When 33R-SiC ((11-20) in-plane biaxial strain of +0.5%) is calculated with PBEsol, the energy relative to the unstrained cell is 0.879 meV/atom and the mean in-plane stress, positive in tension is 2.707 GPa.
We ran r²SCAN+rVV10 on C16H12BrN [C2, monoclinic] and found that its mean electron mass is 4.10 electron masses.
When Fr4FeSbCl12 [P4/mmm, tetragonal] is calculated with HSE06, the sizes of the largest moments within atomic spheres (Fe) is 4.13 μB.
When Ba3PtAl10O20 [C2/m, monoclinic] is calculated with r2SCAN, the bulk modulus is 132 GPa.
We ran PET-OMat-S+D3(BJ) (machine-learned potential) on Ag2TeI6 [R-3, rhombohedral] and found that its bulk modulus is 18 GPa.
We ran r2SCAN on Y4Au3Ga [Pmm2, orthorhombic] and found that its mean Bader charge (Y) is 1.71 e, its mean Bader charge (Au) is -1.81 e and its mean Bader charge (Ga) is -1.38 e.
We ran r2SCAN on Cs2GeO3(110) surface [C2/m, monoclinic] and found that its surface energy is 0.26 J/m².
We ran r²SCAN+rVV10 shifted to the HSE06 gap on K2InGaBr4 [P2/m, monoclinic] and found that its refractive index at long wavelengths is 1.94, its electronic permittivity is 3.78, its refractive index at 589 nm is 2.02, its birefringence at long wavelengths is 0.001, its birefringence at 589 nm is 0.002 and its Abbe number is 16.
When cubic La (111)/orthorhombic IrSi (010) is calculated with r²SCAN+rVV10, the work of separation is 3.84 J/m², the shortest distance across is 2.71 Å and the contact potential is -1.65 eV.
When Pd2Cu2Au [C2/m, monoclinic] is calculated with r2SCAN, the interband ε2 (3 eV) is 10 and the interband ε2 (5 eV) is 5.2.
When Cu7Zn4Ga [P-1, triclinic] is calculated with r2SCAN, the states at the Fermi level is 0.26 per eV per atom.
When LaGe3 [R-3m, rhombohedral] is calculated with r2SCAN, the bulk modulus is 70 GPa.
When Sr2Au6ZnSi [R-3m, rhombohedral] is calculated with r2SCAN, the interband ε2 (0.5 eV) is 57, the interband ε2 (0.75 eV) is 33, the interband ε2 (1 eV) is 30, the interband ε2 (1.25 eV) is 26, the interband ε2 (1.5 eV) is 17 and the interband ε2 (2 eV) is 14.
We ran r2SCAN on layered perovskite La2Ag2Ti3O10 and found that its mean Bader basin volume (Ag) is 18.9 Å³, its mean Bader basin volume (La) is 17.2 Å³, its mean Bader basin volume (Ti) is 6.7 Å³ and its mean Bader basin volume (O) is 12.0 Å³.
When TiO2 (100) [P4_2/mnm] with a monoclinic Bi2Se3O10 (11-1) overlayer is calculated with r²SCAN+rVV10 with HSE06 band edges, the valence offset (film less substrate) is 0.302 eV.
We ran r²SCAN+U+rVV10 on Fe2ICl6 [C2/c, monoclinic] and found that its net moment is 0.00 μB per atom.